formula	space group	case	method	result
orthorhombic TiSe	Pnma, #62	-	r2SCAN	field gradient Vzz (Ti) -0.93 ×10²¹ V/m²; field gradient's asymmetry (Ti) 0.31; quadrupole coupling size (Ti) 5.57 MHz; highest NQR line (Ti) 1.18 MHz; field gradient Vzz (Se) 2.43 ×10²¹ V/m²; field gradient's asymmetry (Se) 0.26
monoclinic Na₂CaHfTe₄	P2/m, #10	-2.4% (001) biaxial strain	PBEsol	lowest optical phonon at the zone centre (negative if imaginary) 47.85 cm⁻¹